- Sr2ZrSnO6 (space group Pm, No. 6): SevenNet-0 (machine-learned potential) lowest q = 0 optical phonon frequency ν_opt (minus sign if imaginary) 53.16 cm-1
- EuGaSnH (space group P3m1, No. 156): r2SCAN magnitude of ms(Eu) with SOC 6.70 μB, spin contribution to the total magnetic moment with SOC 6.98 μB per formula unit
- Sc5Ge2 (space group C2/c): r2SCAN+rVV10 calculated band-gap energy 0.00 eV
- La6Ru2RhAu (space group R3, No. 146): r2SCAN imaginary part of the interband dielectric function at 0.5 eV 56, imaginary part of the interband dielectric function at 0.75 eV 32, imaginary part of the interband dielectric function at 1 eV 34, imaginary part of the interband dielectric function at 1.25 eV 31, imaginary part of the interband dielectric function at 1.5 eV 27, imaginary part of the interband dielectric function at 2 eV 20
- K4SnO4 (space group P-1, No. 2), erbium substitutional on potassium, 2i site at (0.27, 0.01, 0.94), under the growth conditions most favorable for the defect: r2SCAN with HSE06 band edges (remark: further charges may be stable) midgap formation energy 0.13 eV
- YCuZnAs2 (space group P3m1): r2SCAN average self-force constant of Y 109 N/m, average self-force constant of Cu 51 N/m, average self-force constant of Zn 79 N/m, average self-force constant of As 143 N/m
- Nb2InC MAX phase (space group P6_3/mmc, No. 194): r2SCAN room-temperature resistivity 24.0 μΩ-cm
- Ba2Pt3ZnGa4 (space group P-4m2, No. 115): r2SCAN nearest-neighbour bond length d(Pt–Ga) 2.59 angstrom, nearest-neighbour bond length d(Zn–Ga) 2.60 angstrom, nearest-neighbour bond length d(Ba–Ga) 3.44 angstrom